At the r²SCAN level, Ir$_6$Hf$_3$Si$_5$ [Pmmn] shows an electron occupation of the 5d subshell per hafnium atom of 3.1, an occupied Hf 5d band centre relative to E$_F$ of -3.44 eV, an electron occupation of the 5d subshell per iridium atom of 8.0, an occupied Ir 5d band centre relative to E$_F$ of -3.95 eV, an electron occupation of the 3p subshell per silicon atom of 2.9 and an occupied Si 3p band centre relative to E$_F$ of -5.00 eV.
According to r²SCAN, TiZnSiO$_5$ [Cc] has an electron occupation of the 3d subshell per zinc atom of 9.9, a mean energy of the filled zinc 3d states measured from the valence band edge of -4.29 eV, an electron occupation of the 3d subshell per titanium atom of 1.9, a mean energy of the filled titanium 3d states measured from the valence band edge of -3.26 eV, an electron occupation of the 3p subshell per silicon atom of 0.9 and a mean energy of the filled silicon 3p states measured from the valence band edge of -4.13 eV.
At the r²SCAN level, InLaBaO$_4$ [P2$_1$/c] shows an electron occupation of the 5s subshell per indium atom of 0.5, a mean energy of the filled indium 5s states measured from the valence band edge of -4.76 eV, an electron occupation of the 5p subshell per indium atom of 0.7, a mean energy of the filled indium 5p states measured from the valence band edge of -2.70 eV, an electron occupation of the 2p subshell per oxygen atom of 5.0 and a mean energy of the filled oxygen 2p states measured from the valence band edge of -1.42 eV.
At the r²SCAN+rVV10 level, HgLi$_6$I$_8$ [Fm-3m] shows an electron occupation of the 5d subshell per mercury atom of 10, a mean energy of the filled mercury 5d states measured from the valence band edge of -6.05 eV, an electron occupation of the 5p subshell per iodine atom of 5.6 and a mean energy of the filled iodine 5p states measured from the valence band edge of -1.68 eV.
At the r²SCAN level, PrSbO4 [P21/c] shows an electron occupation of the 2p subshell per oxygen atom of 5.0 and a mean energy of the filled oxygen 2p states measured from the valence band edge of -1.83 eV.
At the r²SCAN level, RhRu$_2$Y$_4$ [R-3m] shows an electron occupation of the 4d subshell per yttrium atom of 2.0, an occupied Y 4d band centre relative to E$_F$ of -1.72 eV, an electron occupation of the 4d subshell per ruthenium atom of 7.6, an occupied Ru 4d band centre relative to E$_F$ of -1.41 eV, an electron occupation of the 4d subshell per rhodium atom of 8.4 and an occupied Rh 4d band centre relative to E$_F$ of -2.16 eV.
At the r²SCAN+U level, Pu$_3$HgK$_2$O$_{12}$ [P-1] shows an electron occupation of the 5f subshell per plutonium atom of 4.8, a mean energy of the filled plutonium 5f states measured from the valence band edge of -1.93 eV, an electron occupation of the 2p subshell per oxygen atom of 4.5 and a mean energy of the filled oxygen 2p states measured from the valence band edge of -2.34 eV.
According to r²SCAN, CoY$_4$Se$_3$ [P2/c] has an electron occupation of the 4d subshell per yttrium atom of 2.0, a mean energy of the filled yttrium 4d states measured from the valence band edge of -2.54 eV, an electron occupation of the 3d subshell per cobalt atom of 7.9, a mean energy of the filled cobalt 3d states measured from the valence band edge of -1.45 eV, an electron occupation of the 4p subshell per selenium atom of 4.7 and a mean energy of the filled selenium 4p states measured from the valence band edge of -4.14 eV.
According to r²SCAN, Ca3SiN [Pm-3m] has an electron occupation of the 3p subshell per silicon atom of 4.0, an occupied Si 3p band centre relative to E$_F$ of -0.80 eV, an electron occupation of the 2p subshell per nitrogen atom of 4.9 and an occupied N 2p band centre relative to E$_F$ of -1.36 eV.
At the r²SCAN level, Co$_2$Zr$_3$Ge$_3$ [Cmcm] shows an electron occupation of the 4p subshell per germanium atom of 3.1 and an occupied Ge 4p band centre relative to E$_F$ of -3.43 eV.
At the r²SCAN level, IrLa$_2$O$_6$ [P2$_1$/c] shows an electron occupation of the 5d subshell per lanthanum atom of 1.1, a mean energy of the filled lanthanum 5d states measured from the valence band edge of -3.15 eV, an electron occupation of the 4f subshell per lanthanum atom of 0.2, a mean energy of the filled lanthanum 4f states measured from the valence band edge of -2.14 eV, an electron occupation of the 5d subshell per iridium atom of 6.0 and a mean energy of the filled iridium 5d states measured from the valence band edge of -4.98 eV.
At the r²SCAN level, PdZn$_2$Na$_3$O$_6$ [C2/m] shows an electron occupation of the 3d subshell per zinc atom of 9.9, an occupied Zn 3d band centre relative to E$_F$ of -4.61 eV, an electron occupation of the 4d subshell per palladium atom of 7.8, an occupied Pd 4d band centre relative to E$_F$ of -3.87 eV, an electron occupation of the 2p subshell per oxygen atom of 5.1 and an occupied O 2p band centre relative to E$_F$ of -2.50 eV.
At the r²SCAN level, Tl$_6$PoO$_6$ [R-3] shows an electron occupation of the 2p subshell per oxygen atom of 4.9 and a mean energy of the filled oxygen 2p states measured from the valence band edge of -2.23 eV.
According to r²SCAN, Al$_2$Zr$_3$Hf$_3$ [R32] has an electron occupation of the 5d subshell per hafnium atom of 3.0, an occupied Hf 5d band centre relative to E$_F$ of -1.56 eV, an electron occupation of the 4d subshell per zirconium atom of 3.1, an occupied Zr 4d band centre relative to E$_F$ of -1.52 eV, an electron occupation of the 3p subshell per aluminum atom of 2.5 and an occupied Al 3p band centre relative to E$_F$ of -2.32 eV.
According to r²SCAN, AlAu$_6$Ge [I4/mmm] has an electron occupation of the 5d subshell per gold atom of 9.7, an occupied Au 5d band centre relative to E$_F$ of -4.63 eV, an electron occupation of the 3p subshell per aluminum atom of 2.3, an occupied Al 3p band centre relative to E$_F$ of -4.45 eV, an electron occupation of the 4s subshell per germanium atom of 1.8 and an occupied Ge 4s band centre relative to E$_F$ of -7.76 eV.
At the r²SCAN level, Zr$_4$GeC$_2$ [Cmcm] shows an electron occupation of the 4d subshell per zirconium atom of 2.9, an occupied Zr 4d band centre relative to E$_F$ of -2.40 eV, an electron occupation of the 4s subshell per germanium atom of 1.3, an occupied Ge 4s band centre relative to E$_F$ of -8.89 eV, an electron occupation of the 4p subshell per germanium atom of 3.1 and an occupied Ge 4p band centre relative to E$_F$ of -2.70 eV.
According to r²SCAN+rVV10, C$_{14}$H$_{12}$Fe$_2$N$_2$O$_6$ [P2$_1$/c] has an electron occupation of the 2p subshell per nitrogen atom of 3.4, a mean energy of the filled nitrogen 2p states measured from the valence band edge of -5.62 eV, an electron occupation of the 1s subshell per hydrogen atom of 0.7, a mean energy of the filled hydrogen 1s states measured from the valence band edge of -5.48 eV, an electron occupation of the 3d subshell per iron atom of 6.8 and a mean energy of the filled iron 3d states measured from the valence band edge of -1.60 eV.
At the r²SCAN level, Al$_4$PtPd$_3$ [R3] shows an electron occupation of the 4d subshell per palladium atom of 9.3, an occupied Pd 4d band centre relative to E$_F$ of -3.80 eV, an electron occupation of the 5d subshell per platinum atom of 9.0, an occupied Pt 5d band centre relative to E$_F$ of -4.05 eV, an electron occupation of the 3p subshell per aluminum atom of 2.2 and an occupied Al 3p band centre relative to E$_F$ of -4.08 eV.
At the r²SCAN level, half-Heusler CoMnSb shows an electron occupation of the 3d subshell per manganese atom of 5.6, an occupied Mn 3d band centre relative to E$_F$ of -2.82 eV, an electron occupation of the 3d subshell per cobalt atom of 8.1, an occupied Co 3d band centre relative to E$_F$ of -1.69 eV, an electron occupation of the 5s subshell per antimony atom of 1.6 and an occupied Sb 5s band centre relative to E$_F$ of -10.13 eV.
According to r²SCAN, Pd$_3$RuLa$_2$Ge$_4$ [P-4m2] has an electron occupation of the 5d subshell per lanthanum atom of 2.1, an occupied La 5d band centre relative to E$_F$ of -2.66 eV, an electron occupation of the 4f subshell per lanthanum atom of 0.2, an occupied La 4f band centre relative to E$_F$ of -2.00 eV, an electron occupation of the 4d subshell per ruthenium atom of 7.4 and an occupied Ru 4d band centre relative to E$_F$ of -2.29 eV.
According to r²SCAN, Sn$_4$Pt$_3$Ba$_2$Ge [P-4m2] has an electron occupation of the 5p subshell per tin atom of 2.8, an occupied Sn 5p band centre relative to E$_F$ of -3.13 eV, an electron occupation of the 4s subshell per germanium atom of 1.6, an occupied Ge 4s band centre relative to E$_F$ of -8.19 eV, an electron occupation of the 4p subshell per germanium atom of 2.9 and an occupied Ge 4p band centre relative to E$_F$ of -3.46 eV.
At the r²SCAN+rVV10 level, PdBa$_3$Sb$_2$ [Pnma] shows an electron occupation of the 5p subshell per barium atom of 6.0, a mean energy of the filled barium 5p states measured from the valence band edge of -13.78 eV, an electron occupation of the 4d subshell per palladium atom of 9.6, a mean energy of the filled palladium 4d states measured from the valence band edge of -2.39 eV, an electron occupation of the 5s subshell per antimony atom of 1.8 and a mean energy of the filled antimony 5s states measured from the valence band edge of -8.51 eV.
According to r²SCAN+rVV10, MnCsAs [P4/nmm] has an electron occupation of the 4p subshell per arsenic atom of 4.6 and a mean energy of the filled arsenic 4p states measured from the valence band edge of -2.14 eV.
At the r²SCAN+U+rVV10 level, MnCd$_2$PbCl$_8$ [P2/m] shows an electron occupation of the 6s subshell per lead atom of 2.0, a mean energy of the filled lead 6s states measured from the valence band edge of -5.83 eV, an electron occupation of the 6p subshell per lead atom of 1.3, an electron occupation of the 4d subshell per cadmium atom of 10, a mean energy of the filled cadmium 4d states measured from the valence band edge of -7.27 eV and an electron occupation of the 3d subshell per manganese atom of 5.2.
At the r²SCAN+rVV10 level, K6ZnS4 [P63mc, hexagonal] shows an electron occupation of the 3p subshell per potassium atom of 6.0, a mean energy of the filled potassium 3p states measured from the valence band edge of -13.22 eV, an electron occupation of the 3d subshell per zinc atom of 10, a mean energy of the filled zinc 3d states measured from the valence band edge of -5.34 eV, an electron occupation of the 3p subshell per sulfur atom of 5.4 and a mean energy of the filled sulfur 3p states measured from the valence band edge of -0.79 eV.
At the r²SCAN+U level, ZnCoMnF6 [P-31c] shows an electron occupation of the 2p subshell per fluorine atom of 5.8 and a mean energy of the filled fluorine 2p states measured from the valence band edge of -4.46 eV.
At the r²SCAN+rVV10 level, CsHS6 [P-1] shows an electron occupation of the 5p subshell per cesium atom of 6.0, a mean energy of the filled cesium 5p states measured from the valence band edge of -8.05 eV, an electron occupation of the 1s subshell per hydrogen atom of 0.7, a mean energy of the filled hydrogen 1s states measured from the valence band edge of -6.65 eV, an electron occupation of the 3p subshell per sulfur atom of 4.2 and a mean energy of the filled sulfur 3p states measured from the valence band edge of -3.56 eV.
According to r²SCAN+rVV10, Ag$_2$BaSb$_2$ [P4/nmm] has an electron occupation of the 5p subshell per antimony atom of 4.1 and an occupied Sb 5p band centre relative to E$_F$ of -2.63 eV.
According to r²SCAN, Sn$_2$Rh [Cmce] has an electron occupation of the 4d subshell per rhodium atom of 8.5, an occupied Rh 4d band centre relative to E$_F$ of -2.57 eV, an electron occupation of the 5s subshell per tin atom of 1.4, an occupied Sn 5s band centre relative to E$_F$ of -7.51 eV, an electron occupation of the 5p subshell per tin atom of 2.5 and an occupied Sn 5p band centre relative to E$_F$ of -3.54 eV.
At the r²SCAN level, La2NiCu3Ga4 [P-4m2] shows an electron occupation of the 3d subshell per copper atom of 9.7, an occupied Cu 3d band centre relative to E$_F$ of -3.33 eV, an electron occupation of the 4s subshell per gallium atom of 1.2, an occupied Ga 4s band centre relative to E$_F$ of -6.37 eV, an electron occupation of the 4p subshell per gallium atom of 2.4 and an occupied Ga 4p band centre relative to E$_F$ of -2.54 eV.
At the r²SCAN+U level, MoFeSbO$_6$ [P4$_2$nm] shows an electron occupation of the 3d subshell per iron atom of 6.1, a mean energy of the filled iron 3d states measured from the valence band edge of -3.18 eV, an electron occupation of the 4d subshell per molybdenum atom of 3.5, a mean energy of the filled molybdenum 4d states measured from the valence band edge of -5.16 eV, an electron occupation of the 5s subshell per antimony atom of 0.7 and a mean energy of the filled antimony 5s states measured from the valence band edge of -9.76 eV.
At the r²SCAN level, CuAg2Zn [P4mm] shows an electron occupation of the 3d subshell per copper atom of 9.8, an occupied Cu 3d band centre relative to E$_F$ of -3.02 eV, an electron occupation of the 4d subshell per silver atom of 9.9, an occupied Ag 4d band centre relative to E$_F$ of -5.00 eV, an electron occupation of the 3d subshell per zinc atom of 10 and an occupied Zn 3d band centre relative to E$_F$ of -7.75 eV.